DFT results

DFT (r2SCAN) predicts that Sc2MoNi9 [P4/mmm] has a formation energy relative to the convex hull of 27 meV per atom, an energy of cohesion of 4.89 eV per atom, an electronic density of states at the Fermi level N(EF) of 0.32 per eV per atom, a γ_bare of 9.2 mJ/(mol K²) and a mass density of 8.17 g/cm3.
PET-MAD, harmonic, on a structure that the potential relaxed and DFT didn't predicts that YCoB2O6 [P212121] has an edge ratio ν_high/ν_low of the lowest-lying vibrational band gap predicted by an ML potential (1 for a gapless spectrum) of 1.01, a zero-point energy from a machine-learned potential of 101.2 meV per atom and a S_vib (298 K, MLIP) of 122 J/(mol K).